Computed values

- Fe-Cu compound FeCu (No. 123): DFT (PBEsol) magnetic moment 2.55 μB/formula unit